Simulation summary

1. Au6Ni5 [Immm]: PBEsol (remark: doubtful: it relaxed to a cell whose proportions differ from the given one's by over 8%) net magnetization 0.1 μ_B/atom
2. Ti2N2O [Cmc21]: r2SCAN volume 16 Å^3/atom
3. Ba<sub>2</sub>Nb<sub>7</sub>O<sub>8</sub>Se<sub>2</sub> [I4/mmm]: r2SCAN ρ 6.71 g/cm^3, formation energy ΔE<sub>cp</sub> relative to the most competing phases 16 meV atom⁻¹, E<sub>coh</sub> per atom 6.40 eV per atom, density of states at the Fermi energy 0.16 per eV per atom
4. Ti<sub>6</sub>MoSb<sub>2</sub> [P-62m]: PBEsol+DMFT max. long-lived d moment (PM state) 0.196 Bohr magnetons, largest instantaneous d-electron local moment 1.741 Bohr magnetons, mass enhancement m*/m 1.234
5. InGa<sub>2</sub>B<sub>2</sub>P<sub>5</sub>(11-20) [R3m], 5.4 Å film: PBEsol (remark: doubtful: the cells may differ in a second way, such as a distortion that only some of them made, so their differences needn't come from the stated change) surface formation energy 0.5 J/m^2
6. Cs<sub>2</sub>N<sub>3</sub>I [P4/mbm]: rMS-RPBEl enthalpy of formation -0.5 eV per atom
7. V<sub>3</sub>SiC [Cmcm]: r2SCAN S<sub>11</sub> at 0 K 4.32 1/TPa, S<sub>22</sub> at 0 K 5.37 1/TPa, S<sub>33</sub> at 0 K 2.67 1/TPa, S<sub>12</sub> at 0 K -2.40 1/TPa, S<sub>13</sub> at 0 K -0.65 1/TPa, S<sub>23</sub> at 0 K -0.88 1/TPa
8. K3Ca2UTe6 [C2/m]: HSE06 calculated bandgap energy 1.6 eV